{"compound": "alpha-alumina", "space_group": "R-3c", "system": "Ge-Zr pair (Ge_Al–Zr_Al)", "method": "HSE06", "remark": "some electrons of Ge_Al–Zr_Al(-3) may be the host's own; some electrons of Ge_Al–Zr_Al(-4) may be the host's own; Ge_Al–Zr_Al(-4) may not be converged; the host may rearrange around Ge_Al–Zr_Al(-4)", "(-3/-4) CTL above the VBM [eV]": 8.04, "(-3/-4) CTL below the CBM [eV]": 0.07}
{"compound": "Na2UTe3", "space_group": "C2/m", "method": "r2SCAN+rVV10", "average volume per atom [Å³/atom]": 31.8}
{"compound": "Zr3TiSe2Te6", "space_group": "P2/m", "system": "-1% biaxial strain parallel to (001)", "method": "optB88-vdW", "electronic density of states near the Fermi level (within about 0.4 eV) [states/eV per atom]": 0.355}
{"compound": "amorphous HfAl2O5", "system": "interstitial C, mean over sites", "method": "HSE06", "remark": "this method failed its lab check; a learned potential made the glass", "acceptor ionization energy (0/-1) [eV]": 3.68, "(0/-1) CTL below the CBM [eV]": 2.05, "(-1/-2) CTL above the VBM [eV]": 3.72, "(-1/-2) CTL below the CBM [eV]": 2.02, "(-2/-3) CTL above the VBM [eV]": 4.66, "(-2/-3) CTL below the CBM [eV]": 1.07}
{"compound": "CaGa2As2", "space_group": "P63/mmc", "system": "Ga vacancy, in the growth that favours it most", "method": "r2SCAN with HSE06 band edges", "remark": "further charges may be stable", "formation energy (charge -3, Fermi level at VBM) [eV]": 1.50}
{"compound": "Fe3Ga on ZnO(0001)", "method": "r2SCAN with HSE06 band edges", "remark": "this method failed its lab check", "barrier height ΦBn [eV]": -0.29, "barrier height ΦBp [eV]": 2.79}
{"compound": "LaPdScTe3", "space_group": "P21/m", "method": "r2SCAN + spin-orbit coupling", "remark": "The undoped crystal's own electrons and holes change the coefficient by 10 μV/K or more up to 10²⁰ per cm³ at 300 K, up to 10²⁰ at 600 K and up to 10²⁰ at 900 K, and the second set's often at heavier doping and lower temperature too. Those values, of which some even have their sign reversed, hang on the overlap, and on giving electrons and holes the same relaxation time. r2SCAN can close a real gap. HSE06 gives these bands no gap", "undoped Seebeck coefficient along the third-best conducting direction at 300 K [uV/K]": 9, "undoped Seebeck coefficient along the third-best conducting direction at 600 K [uV/K]": 8, "undoped Seebeck coefficient along the third-best conducting direction at 900 K [uV/K]": 6}
{"compound": "NbBr2Cl2", "space_group": "Immm", "method": "Boltzmann equation in r2SCAN+rVV10", "off-diagonal share of the lattice thermal conductivity at 300 K from r2SCAN Boltzmann transport [%]": 5.85, "r2SCAN Boltzmann-transport lattice thermal conductivity anisotropy (highest/lowest direction) at 300 K": 8.87, "smallest eigenvalue of the κL tensor at 300 K (r2SCAN-BTE) [W/(m K)]": 0.53, "mean phonon Γ/ω at 300 K (r2SCAN BTE) [%]": 2.24, "isotropically averaged lattice contribution to the thermal conductivity at 300 K (vdW-corrected r2SCAN) [W/(m K)]": 1.98}